Calculated properties

We ran DFT-r2SCAN on MoAlGe (I4mm) and found that its unit-cell volume (Z = 2) is 90.10 Å³.

When Pt4Ge3 (I-43d) is calculated with DFT-r2SCAN, the unit-cell volume is 509.0 Å³ and the number of formula units Z is 4.